mBEEF gives neutral V(Sn) (next to 3 C and 1 Si) in Sn₂Si₇C [R3m, No. 160] (relative to the pure elements, supercell of 40 atoms) (remark: doubtful: it includes the strain energy of another functional's geometry) an E_f of 4.0 eV. HSE06+SOC gives free carriers (electrons) in ordered Hg₀.₂₅Zn₀.₇₅S [Pmn2₁, No. 31] a (S²σ/τ)_max at T = 300 K of 1.8 ×10¹⁰ W/(m K² s), a (S²σ/τ)_max at T = 600 K of 4.8 ×10¹⁰ W/(m K² s) and a (S²σ/τ)_max at T = 900 K of 8.4 ×10¹⁰ W/(m K² s). r2SCAN+SOC gives p-type transport in scandium tribromide (ScBr₃) [R-3, No. 148] a Seebeck coefficient at 600 K and a carrier concentration of 1e+18 cm⁻³ of 688 μV K⁻¹, a Seebeck coefficient at 600 K and a carrier concentration of 1e+19 cm⁻³ of 490 μV K⁻¹, a Seebeck coefficient at 600 K and a carrier concentration of 1e+20 cm⁻³ of 296 μV K⁻¹ and a Seebeck coefficient at 600 K and a carrier concentration of 1e+21 cm⁻³ of 123 μV K⁻¹. r2SCAN+SOC predicts that the CuTiZr (110) surface [I4mm, No. 107] (d_slab = 8.6 Å) has an electronic DOS in a window of about ±0.2 eV centered on the Fermi energy of 1.303 states/eV per atom. PBEsol gives ordered Cd₀.₄Mg₀.₆S₀.₆Se₀.₄ [Imm2, No. 44] an electron effective mass of 0.18 m_0. r2SCAN gives S substituting for I in a sheet of Au2BrI (1 in 9) (remark: doubtful) a VBM depth below vacuum of 5.1 eV. r2SCAN predicts that YbCd2 [P63/mmc] (remark: without LO-TO splitting) has a maximum zone-center phonon frequency (no LO-TO splitting) of 176 1/cm. r2SCAN and r2SCAN+rVV10 predicts that α-germanium monoselenide has a total (electronic + ionic) dielectric constant of 19. HSE06 gives CuAg₂AsTe₄ [I-4, No. 82] a calculated E_gap of 0.0 eV. r2SCAN+rVV10 predicts that ordered Mg₀.₂₅Hg₀.₇₅Se [I-42m, No. 121] has an energy above hull (E_hull) of 36 meV/atom, an atomisation energy per atom of 2.38 eV per atom, a mass density of 6.93 g/cm^3 and a ΔH_f (incl. SOC) of -0.531 eV per atom. LDA gives Pb2Sn2SeSTe2 [Pm] an enthalpy of formation of -0.4 eV per atom. r2SCAN+rVV10 gives amorphous In₂O₃–Al₂O₃–SiO₂ (54.6 mol% In₂O₃, 30.6 mol% Al₂O₃, 14.8 mol% SiO₂) (remark: a learned potential made the glass) a glass-limit thermal conductivity at 300 K from Cahill's formula of 1.0 W/m-K, a high-temperature minimum thermal conductivity (Cahill model) of 1.2 W/m-K, a longitudinal sound velocity of 5.56 km/s and a transverse acoustic velocity of 2.86 km/s. r2SCAN gives Zr₃MgC [Cmcm, No. 63] an elastic constant C11 of 228 GPa, an elastic constant C12 of 63.8 GPa, an elastic constant C13 of 55.2 GPa, an elastic constant C22 of 131 GPa, an elastic constant C23 of 61.8 GPa and an elastic constant C33 of 201 GPa. HSE06 gives MoVCaO₆ [Cc, No. 9] a magnitude of the largest V magnetic moment within atomic spheres of 0.72 μ_B. r2SCAN predicts that Au₇Cu₂ [P-62m, No. 189] has a real part of the dielectric function at 633 nm of -9.1 and an imaginary permittivity ε″ at 633 nm of 8.1. r2SCAN with HSE06 band edges gives Nb(Mo) in triclinic silver dimolybdate (2i site at (0.24, 0.73, 0.04)) a charge-state transition level (0/−1) referenced to the VBM of 0.91 eV and a charge-state transition level (0/−1) under the CBM of 2.17 eV. r2SCAN+rVV10 gives TlSbH₂F₈ [C2/m, No. 12] an energy above hull (E_hull) of 43 meV/atom, an atomisation energy per atom of 3.59 eV per atom, a mass density of 4.59 g/cm^3 and a ΔH_f (incl. SOC) of -2.163 eV per atom. r2SCAN+rVV10 shifted to the HSE06 gap gives InGeF₃ [Cm, No. 8] a direct absorption onset at α = 1 μm⁻¹ of 3.92 eV, a calculated absorption onset relative to the band gap of 0.74 eV, a direct absorption onset at α = 10 μm⁻¹ of 4.66 eV, a direct contribution to the absorption coefficient at 589 nm of 0.00 per μm and an ideal PCE at 0.5 μm absorber thickness (direct transitions only) of 0.9 %. rev-vdW-DF2 predicts that a neutral C vacancy in C2BiO3 [C2/m] (36-atom cell, from the pure elements) has an E_f of 0.6 eV. HSE06 gives As(Se) (next to 3 Cu and 1 Si) in Cu₂SiSe₃ [Imm2, No. 44] (sublattice concentration 1/15) an electronic DOS in a window of about ±0.4 eV centered on the Fermi energy of 0.102 states/eV per atom. r2SCAN gives Mn5Si3-type Y₅Si₃ an elastic shear modulus of 56.7 GPa, a Young's modulus of 136 GPa, a Poisson ratio (ν) of 0.20, a mass density of 4.43 g/cm^3, a K of 74.1 GPa and an elastic anisotropy (universal index) of 0.11. When Y5Si3 (P63/mcm) is measured, the density is 4.46 g/cm³ (Mn5Si3 type). vdW-DF-cx gives AuMo₂ [Fmmm, No. 69] a mean atomic volume of 16 A^3/atom. r2SCAN+rVV10 gives C16H20O2 [P-1] an energy above hull (E_hull) of 133 meV/atom, an atomisation energy per atom of 4.80 eV per atom and a mass density of 1.31 g/cm^3. r2SCAN+U gives manganese metasilicate clinopyroxene a net magnetic moment μ of 0.0 Bohr magnetons per atom. r2SCAN predicts that Ga₄Au₃Ca₂Ge [P-4m2, No. 115] has a plasma frequency ω_p of 5.22 eV, a √⟨v_F²⟩ of 7.54 ×10⁵ m/s, a ρ_0 × λ of 14.1 ×10⁻¹⁶ Ω m², an ω_p,min of 4.03 eV, an ω_p,max of 5.73 eV and a resistivity scaling figure of merit ρλ for the best axis of 11.9 ×10⁻¹⁶ Ω m². r2SCAN predicts that AlPt₂ScSr [I-4m2, No. 119] has a density of states at the Fermi level with spin-orbit coupling of 0.54 per eV per atom. PBEsol predicts that BeSc₂As [Pmmn, No. 59] has a mass density of 3.91 g/cm^3, an energy relative to competing phases of 169 meV/atom and a total DOS at the Fermi energy of 0.61 per eV per atom. r2SCAN gives GaAu₄Y₅ [P4/mmm, No. 123] an elastic constant C11 of 130 GPa, an elastic constant C12 of 65.9 GPa, an elastic constant C13 of 68.7 GPa, an elastic constant C33 of 129 GPa, an elastic constant C44 of 38.1 GPa and an elastic constant C66 of 38.9 GPa. PBEsol gives CSi₃Ge₄ [P3m1, No. 156] a mean atomic volume of 19 A^3/atom. r2SCAN+rVV10 gives Na4CdP2 [Pmn21] a B_0 of 25 GPa. r2SCAN shifted to the HSE06 gap gives CaSrNF [R3m, No. 160] a n(E ⊥ c) at 589 nm of 2.22 and a refractive index at 589 nm for light polarized along c of 2.13. r2SCAN+rVV10 with HSE06 band edges gives Sb on Te's site in MgMoTeO6 [P21212] (in the growth that favours it most) (remark: further charges may be stable) a defect formation energy E^f for a mid-gap Fermi level of 1.57 eV.